We ran harmonic phonons (r2SCAN+U, with PBE+U's Born charges) on rhombohedral perovskite LaCrO3 and found that its S_vib (298 K, r2SCAN+U) is 102.0 J/(mol K), its min ωph(q) over cell-doubling q (r2SCAN+U, < 0 if imaginary) is 63 cm⁻¹, its ω_upper/ω_lower of the lowest-lying phonon gap (r2SCAN+U, 1 if none) is 1.06, its r2SCAN+U wavenumber of the highest optical mode at Γ excluding the non-analytical term is 744 cm⁻¹, its r2SCAN+U most negative phonon frequency (0 if no imaginary modes) is 0 cm⁻¹ and its softest zone-centre optic mode frequency (r²SCAN+U, negative when imaginary) is 46 cm⁻¹.